GGA-PBEsol run on AlIn2N2As (No. 156), under biaxial strain of -2% in the (0001) plane finished: avg. in-plane stress (+ = tension) = -3.822 GPa